First-principles data

- NbPt3 (P21/m): optB86b-vdW conventional cell volume 250.9 Å³, number of formula units Z 4
- cubic InN: N12 volume of the unit cell (Z = 4) 123.3 Å³
- CsCl-type ZrRh: DFT (PBEsol) conventional cell volume (Z = 1) 34.45 Å³
- HfMnGe2 (Pbam): r2SCAN meta-GGA unit cell volume 768.5 Å³, number of formula units Z 12
- HgVO3 (P-1, no. 2): HSEsol cell volume V (Z = 2) 140.9 Å³, volume per atom 14.09 Å³
- ZrPt7 (Fm-3m): HSE06 hybrid DFT unit cell volume (Z = 4) 501.5 Å³
- CsMnCrF7 (C2, no. 5): r2SCAN+U volume of the unit cell 1201 Å³, number of atoms in the cell 80
- Ba5Sb3Br (P6_3/mcm, no. 193): r2SCAN+rVV10 volume of the unit cell 697.3 Å³, number of formula units Z 2, volume per atom 38.74 Å³
- DyTaN2S (P3m1, no. 156): r2SCAN meta-GGA cell volume (Z = 1) 74.10 Å³, volume per atom 14.82 Å³
- Sn2Ge5Si (R3m): GFN1-xTB (tight binding) conventional cell volume (hexagonal axes) 624.7 Å³, number of formula units Z 3
- Ca3Sr3As4P2 (P-62m, no. 189): r2SCAN meta-GGA conventional cell volume 333.4 Å³, number of atoms in the cell 12
- Pb2TiRuO6 (Pm, no. 6): rVV10 conventional cell volume 143.1 Å³, number of atoms in the cell 10
- HfAs (R3m, no. 160): HSE06 hybrid DFT unit-cell volume (hexagonal axes) 236.9 Å³, number of formula units Z 6
- Pd2P (Fm-3m, no. 225): r2SCAN meta-GGA unit cell volume 184.2 Å³, number of atoms in the cell 12
- Sc2MoN (P2_1/m, no. 11): r2SCAN meta-GGA unit cell volume 127.9 Å³, number of formula units Z 2
- UPO (P4/nmm, no. 129): SevenNet-l3i5 (machine-learned potential) cell volume V (Z = 2) 85.76 Å³